At the r2SCAN level, the Sc-Cu-Ag-Ga compound ScCuAgGa in F-43m shows a plasma energy ħω_p of 5.01 eV, a Fermi velocity vF (rms) of 6.77 ×10⁵ m/s and a ρ0λ product of 13.8 ×10⁻¹⁶ Ω m².
According to r2SCAN, the Sc-Ru-Rh-Sn compound Sc4RuRh2Sn in R-3m has a plasma energy ħω_p of 4.10 eV, a Fermi velocity vF (rms) of 5.57 ×10⁵ m/s, a ρ0λ product of 17.0 ×10⁻¹⁶ Ω m², a minimum unscreened plasma frequency of 3.85 eV, a highest plasma frequency ωp in any direction of 4.22 eV and a resistivity scaling figure of merit ρλ for the best axis of 16.2 ×10⁻¹⁶ Ω m².
At the r2SCAN level, the Ca-Pd-Cu compound Ca3Pd2Cu7 in R-3m shows a plasma energy ħω_p of 4.81 eV, a Fermi velocity vF (rms) of 5.98 ×10⁵ m/s, a ρ0λ product of 13.4 ×10⁻¹⁶ Ω m², a minimum unscreened plasma frequency of 4.74 eV, a highest plasma frequency ωp in any direction of 4.85 eV and a resistivity scaling figure of merit ρλ for the best axis of 13.4 ×10⁻¹⁶ Ω m².
At the r2SCAN level, the La-Mg-Zn compound La3MgZn8 in R3m shows a plasma energy ħω_p of 3.21 eV, a Fermi velocity vF (rms) of 4.46 ×10⁵ m/s, a ρ0λ product of 22.9 ×10⁻¹⁶ Ω m², a minimum unscreened plasma frequency of 2.61 eV, a highest plasma frequency ωp in any direction of 3.47 eV and a resistivity scaling figure of merit ρλ for the best axis of 19.5 ×10⁻¹⁶ Ω m².
At the r2SCAN level, the lanthanum palladium silicide LaPd2Si in Cmcm shows a plasma energy ħω_p of 4.27 eV, a Fermi velocity vF (rms) of 5.04 ×10⁵ m/s, a ρ0λ product of 14.3 ×10⁻¹⁶ Ω m², a minimum unscreened plasma frequency of 4.04 eV, a highest plasma frequency ωp in any direction of 4.62 eV and a resistivity scaling figure of merit ρλ for the best axis of 12.5 ×10⁻¹⁶ Ω m².
At the r2SCAN level, SmCu2Si2 in I4/mmm shows a plasma energy ħω_p of 5.20 eV, a Fermi velocity vF (rms) of 8.40 ×10⁵ m/s, a ρ0λ product of 15.6 ×10⁻¹⁶ Ω m², a minimum unscreened plasma frequency of 5.18 eV, a highest plasma frequency ωp in any direction of 5.24 eV and a resistivity scaling figure of merit ρλ for the best axis of 14.0 ×10⁻¹⁶ Ω m².
According to r2SCAN, the Na-Cd-Sn compound Na2CdSn in P63/mmc has a plasma energy ħω_p of 0.86 eV, a Fermi velocity vF (rms) of 3.41 ×10⁵ m/s, a ρ0λ product of 258 ×10⁻¹⁶ Ω m², a minimum unscreened plasma frequency of 0.52 eV, a highest plasma frequency ωp in any direction of 0.98 eV and a resistivity scaling figure of merit ρλ for the best axis of 193 ×10⁻¹⁶ Ω m².
According to r2SCAN, the calcium rhodium silicide CaRh3Si7 in R-3c has a plasma energy ħω_p of 2.72 eV, a Fermi velocity vF (rms) of 4.27 ×10⁵ m/s, a ρ0λ product of 29.6 ×10⁻¹⁶ Ω m², a minimum unscreened plasma frequency of 2.26 eV, a highest plasma frequency ωp in any direction of 2.93 eV and a resistivity scaling figure of merit ρλ for the best axis of 25.7 ×10⁻¹⁶ Ω m².